Computed values

compound; symmetry; method; result
KCuVCl5; C2/c; r2SCAN+U; volume of the unit cell (Z = 4) 777.0 Å³
Ba4FeTi2O10; Cmce; r2SCAN+U; volume of the conventional unit cell (Z = 4) 992.8 Å³
C3H10NO5P; P21/c; r2SCAN+rVV10; "conventional cell volume 725.6 Å³; number of atoms in the cell 80"
Si5C3; P-43m; rSCAN; cell volume (8 atoms) 100.1 Å³
Al4B2P5N; P1; DFT (PBE); unit cell volume (Z = 1) 187.6 Å³
α-Sr2CrO4; I4/mmm; r2SCAN+U; "unit cell volume (14 atoms) 182.7 Å³; volume per atom 13.05 Å³"
magnesium rhodium nickel carbide MgRh2NiC; P4/mmm; MS1; cell volume (5 atoms) 61.41 Å³
ordered Be2Hf0.25Zr0.75; Fmmm; hybrid DFT (HSE06); "cell volume V 644.1 Å³; number of atoms in the cell 48; volume per atom 13.42 Å³"
HfTi2; P-6m2; PET-OMAD-S (machine-learned potential); "unit cell volume (Z = 1) 54.31 Å³; volume per atom 18.10 Å³"
CoPdO2; P63/mmc; DFT (r2SCAN); volume of the unit cell (Z = 2) 81.84 Å³
K3(CO3)F; R-3c; DFT (PBE); cell volume (hexagonal axes, 48 atoms) 818.9 Å³
In2SeS; P-6m2; vdW-DF-C09; "conventional cell volume 220.5 Å³; number of formula units Z 2"
LiMg2Ag intermetallic; Fm-3m; DFT (r2SCAN); "cell volume (Z = 4) 290.7 Å³; volume per atom 18.17 Å³"
USb2O6; C2/m; PET-MAD-S 1.6+D3(BJ) (machine-learned potential); "volume of the conventional unit cell 266.8 Å³; number of formula units Z 2"
rock-salt ThN; Fm-3m; hybrid DFT (HSE06); "unit cell volume (Z = 4) 136.4 Å³; volume per atom 17.05 Å³"
barium palladium arsenide Ba2Pd2As; Immm; DFT (r2SCAN); "unit cell volume 256.5 Å³; number of formula units Z 2"
beta-Si3N4; -; PBE+D2; "volume of the unit cell 147.2 Å³; number of formula units Z 2; volume per atom 10.51 Å³"
lanthanum scandium indium oxide La4Sc3InO12; P-1; MACE-MPA-0+D3(BJ) (machine-learned potential); "volume of the unit cell 269.5 Å³; number of atoms in the cell 20; volume per atom 13.48 Å³"
cubic RuTe2; -; DFT (PBE); "cell volume 269.5 Å³; number of atoms in the cell 12"
Ag3PtAlGa; Pm; SevenNet-l3i5 (machine-learned potential); volume of the conventional unit cell (12 atoms) 201.4 Å³
MgPd5Al4 intermetallic; P4/mmm; DFT (LDA); "volume of the unit cell (10 atoms) 140.9 Å³; volume per atom 14.09 Å³"
C13H22O5; P-1; r2SCAN+rVV10; "unit cell volume 618.4 Å³; number of formula units Z 2; volume per atom 7.730 Å³"
Re2VSe5Te; Cm; r2SCAN+D3(BJ); "conventional cell volume (Z = 2) 380.4 Å³; volume per atom 21.14 Å³"
copper bismuth hydride CuBiH4; Cmmm; rev-vdW-DF2; cell volume (12 atoms) 136.4 Å³
yttrium gallium aluminum nitride YGaAlN3; C2/m; PET-OMAD-S (machine-learned potential); "unit cell volume 263.4 Å³; number of atoms in the cell 24; volume per atom 10.97 Å³"
In2AlBN4; P-6m2; DFT (r2SCAN); "unit-cell volume 97.26 Å³; number of atoms in the cell 8"
La2RuCu intermetallic; P21/m; DFT (r2SCAN); "cell volume 193.2 Å³; number of formula units Z 2; volume per atom 24.15 Å³"
BaPt2In; R-3m; DFT (LDA); "cell volume (hexagonal axes) 293.8 Å³; number of formula units Z 3"
Cu3Au-type Nb3Si; -; vdW-DF-C09; "cell volume V 65.93 Å³; number of formula units Z 1; volume per atom 16.48 Å³"
SrScNi2Ga2 intermetallic; P-3m1; rev-vdW-DF2; conventional cell volume (Z = 1) 113.8 Å³
HgMg3STe3; R3m; DFT (r2SCAN); "unit cell volume (hexagonal axes) 748.7 Å³; number of atoms in the cell 24"
chalcopyrite ZnGeP2; I-42d; DFT (r2SCAN); conventional cell volume (Z = 4) 317.9 Å³